{"compound": "Ti4NbTe8", "space_group": "C2/m", "method": "r2SCAN+rVV10", "energy above the hull (EAH) [meV atom⁻¹]": 28, "cohesive energy E_c [eV per atom]": 4.35, "density of states at the Fermi energy [per eV per atom]": 0.38, "unrenormalized Sommerfeld coefficient γ_0 [mJ/(mol K²)]": 11.6, "theoretical density [g/cm3]": 6.39, "E_form (SOC) [eV per atom]": -0.774}